Computed values

Task: estimate the r²SCAN result for ZnRuO4 in P2/c (at T = 300 K).
Answer: median heat-carrier speed in the least thermally conductive direction 2.0 km/s and median phonon lifetime (heat-carrying modes, minimum-κ direction) 6.9 ps

Q: What does r²SCAN give for Sr2P6O17 in P2_1?
A: The elastic tensor component C44 is 21.3 GPa, the elastic tensor component C55 is 36.0 GPa, the elastic tensor component C66 is 20.1 GPa, the elastic tensor component C15 is 3.2 GPa, the elastic tensor component C25 is 2.4 GPa and the elastic tensor component C35 is -7.9 GPa.

Task: estimate the r2SCAN+rVV10 result for Li3Ce3PuSe8 in R-3m.
Answer: energy above the ground-state hull 43 meV per atom, cohesive energy 4.71 eV/atom, ρ_calc 5.59 g cm⁻³ and SOC-corrected formation energy -1.834 eV/atom

Q: What does r²SCAN give for Si(100) contacted by Ba?
A: The areal energy density of the interface is -0.45 J/m2.

Q: What does r2SCAN+rVV10 give for EuI2 in Pnma?
A: The effective mass of electrons is 0.79 mₑ.

Q: What does r²SCAN give for Y4ScIn5 in P4/mmm?
A: The number of electrons in occupied 5p states per In atom is 2.2 and the In 5p-band center vs. E_F (occupied states) is -2.38 eV.

Q: What does r²SCAN give for GeSi7O16 in P3121?
A: The mean atomic volume is 12.7 Å^3/atom.

Q: What does r2SCAN+U give for Y3VO5(OH)3 in P2_1/m?
A: The energy separation between the spin-up and spin-down valence band maxima is 1.92 eV and the opposite-spin CBM relative to the overall CBM is 0.67 eV.

Q: What does r²SCAN give for the (20-21) surface of ZnGa2S4 in P-3m1?
A: The surface ionisation energy is 5.92 eV.

Task: estimate the r²SCAN result for BaMnRuO6 in P312.
Answer: spin-wave stiffness 147 meV Å² and exchange stiffness A 0.46 pJ/m

Q: What does r²SCAN give for Sc2Ag3In3 in Pmmm?
A: The bare conduction-electron plasma energy E_p is 5.03 eV, the smallest principal value of unscreened ħω_p is 4.42 eV, the lowest plasmon energy is 11.42 eV, the plasmonic quality factor −ε_1/ε_2 at 633 nm is 0.31, the solar-weighted absorptance of an optically thick sample is 36 % and the visible light transmittance of a 10 nm film is 36 %.

Task: estimate the r2SCAN+rVV10 result for Fm-3m Rh(111) on P42/nmc ZrO2(101).
Answer: shortest interatomic distance across the interface 2.06 Å and interface dipole Δ 0.27 eV